Computed values

formula & space group & method & result \\
\hline
ScLi & P4/mmm, #123 & PET-OMat-S (machine-learned potential) & conventional cell volume (8 atoms) 179.1 Å³ \\
Ca$_{4}$SrP$_{8}$ & C2/m, #12 & DFT (r2SCAN) & cell volume V (26 atoms) 601.4 Å³ \\
CuPt-ordered Ga$_{2}$PAs & - & BLYP & volume of the conventional unit cell (hexagonal axes, 12 atoms) 286.4 Å³ \\
V$_{2}$Ra$_{3}$Se$_{8}$ & R$\bar{3}$m, #166 & r²SCAN+rVV10 & unit-cell volume (hexagonal axes, Z = 3) 1193 Å³ \\
MoFe$_{4}$MgO$_{8}$ & P$\bar{1}$, #2 & r²SCAN+U & unit cell volume 154.3 Å³; number of formula units Z 1 \\
K3TeH & Pm-3m & DFT (r2SCAN) & unit cell volume 152.1 Å³; number of atoms in the cell 5; volume per atom 30.43 Å³ \\
AlScO$_{3}$ & C2/m, #12 & DFT (PBE) & volume of the conventional unit cell (20 atoms) 229.7 Å³; volume per atom 11.49 Å³ \\
In$_{2}$AuPd & Fm$\bar{3}$m, #225 & DFT-LDA & unit-cell volume 282.7 Å³; number of formula units Z 4 \\
PdSr$_{3}$Ba$_{2}$ & Immm, #71 & MACE-MPA-0 (machine-learned potential) & conventional cell volume 600.9 Å³; number of atoms in the cell 12; volume per atom 50.07 Å³ \\
Be$_{6}$CdS$_{7}$ & R3m, #160 & DFT (r2SCAN) & unit cell volume (hexagonal axes) 661.5 Å³; number of atoms in the cell 42; volume per atom 15.75 Å³ \\
BeCs$_{2}$GeSe$_{4}$ & Fddd, #70 & r²SCAN+rVV10 & conventional cell volume 2044 Å³; number of formula units Z 8 \\
Bi$_{2}$NbSb & P4/nmm, #129 & r²SCAN+rVV10 & conventional cell volume 220.2 Å³; number of atoms in the cell 8; volume per atom 27.53 Å³ \\
SrMgGa3 & Cmcm & DFT (r2SCAN) & cell volume (20 atoms) 467.8 Å³ \\
sulvanite-type TaCu$_{3}$Se$_{4}$ & P$\bar{4}$3m, #215 & DFT (PBE) & unit cell volume 186.5 Å³; number of atoms in the cell 8 \\
Sn$_{2}$InAu$_{9}$ & P$\bar{6}$m2, #187 & DFT (r2SCAN) & volume of the conventional unit cell 249.6 Å³; number of formula units Z 1; volume per atom 20.80 Å³ \\
Nb$_{2}$Rb$_{3}$AsSe$_{11}$ & Cc, #9 & DFT (PBE) & unit cell volume 2170 Å³; number of atoms in the cell 68 \\